| Crystal | Symmetry | System | Theory | Remark | Result |
|---|---|---|---|---|---|
| SnMgCu2Se4 | P-42m | - | r²SCAN | - | 400–700 nm absorption cross section per volume of a sphere in water in the small-particle limit 7.6 μm²/μm³; 700–1350 nm absorption cross section per volume of a sphere in water in the small-particle limit 5.2 μm²/μm³ |
| Si2CN4 | Aea2 | indium at the carbon position (In_C) | HSE | further charges may be stable | emission linewidth at room temperature for electron capture by the 0 charge state 0.68 eV |